Computed values

Nb(110) bonded to fluorite-structured SrF₂(111) by r2SCAN+rVV10 with HSE06 band edges -> n-type barrier height 2.50 eV
cubic CoSi₂(110)/tetragonal HgCdTe₂(112) [zincblende (110)] interface by r2SCAN+rVV10 with HSE06 band edges (remark: this method failed a lab check: a barrier's change between two metals on one substrate) -> n-type barrier height -0.190 eV, p-type barrier height 0.623 eV
full-Heusler Co₂FeAl(110)/zircon-type CaCrO₄(101) interface by r2SCAN+rVV10 with HSE06 band edges (remark: this method failed a lab check: a barrier's change between two metals on one substrate) -> n-type barrier height 0.26 eV, p-type barrier height 3.30 eV
interface between ZrGa and AlN(000-1) by r2SCAN with HSE06 band edges (remark: this method failed its lab check) -> n-type barrier height 2.73 eV, p-type barrier height 2.87 eV
Pb(001) on Al2O3(01−12) (corundum structure) by r2SCAN+rVV10 with HSE06 band edges -> n-type barrier height 3.99 eV
Fm-3m CoSi2(111) on I4/mmm Bi2O2Se(101) by r2SCAN+rVV10 with HSE06 band edges (remark: this method failed a lab check: a barrier's change between two metals on one substrate) -> n-type barrier height -0.292 eV, p-type barrier height 1.24 eV
full-Heusler Co₂FeGa(110)/orthorhombic GdScO₃(001) interface by r2SCAN+rVV10 with HSE06 band edges (remark: this method failed a lab check: a barrier's change between two metals on one substrate; 4f levels left out) -> n-type barrier height 3.10 eV, p-type barrier height 3.18 eV
GeS monolayer contacted by AuAl₂(111) by r2SCAN+rVV10 with HSE06 band edges (remark: the sheet didn't stay whole; this method failed a lab check: a barrier's change between two contacts, against spectra) -> n-type barrier height 0.984 eV, p-type barrier height 1.416 eV